Compound  Symmetry  Method  Remark  Result
Pd7Zn  I4/mmm  HSE  -  minimum optical phonon frequency ω_min at the Γ point (imaginary modes negative) 97.42 cm-1
glassy Si0.667N0.333:H (0.2 at.% H, density 2.9 g/cm³)  -  r2SCAN+rVV10  a learned potential made the glass; this method failed its lab check; its conductivities tend to be low  Allen–Feldman thermal conductivity κAF at 300 K 0.959 W m⁻¹ K⁻¹; thermal diffusivity at 300 K 0.470 mm²/s